## BaO₄ (space group P2/m, monoclinic)
rVV10 results
mean atomic volume: 15.7 Å³ per atom

## RuTl₆O₆ (space group R3̄, rhombohedral)
r2SCAN results
Ru magnetic moment: 1.16 μ_B
O magnetic moment: 0.05 μ_B

## V₇Ba₈O₂₂ (space group C2/m, monoclinic), T/K = 600
r²SCAN+U results
a-axis phonon thermal conductivity κ_ph: 1.0 W/mK
lattice thermal conductivity along the b axis: 1.1 W/mK
κ_ph ∥ c: 0.92 W/mK

## UIn₂RbBr₆ (space group R3, rhombohedral)
r²SCAN+U results
average net Bader charge per Rb atom: 0.86 e
average net Bader charge per In atom: 0.75 e
average net Bader charge per U atom: 2.02 e
average net Bader charge per Br atom: -0.73 e